Computed values

Q: What does a learned potential, on a structure that the potential relaxed and DFT didn't give for Sn2PtIrLiGe2 in R3m, no. 160?
A: The V_MLIP (MLIP-relaxed geometry, not DFT-relaxed) is 17.36 A^3/atom, the ΔE_f with both energy and relaxation from an ML potential instead of DFT is -0.350 eV/atom and the machine-learned force field energy above the hull of competing phases (MLFF-optimised geometry, not optimised by DFT) is 89 meV/atom.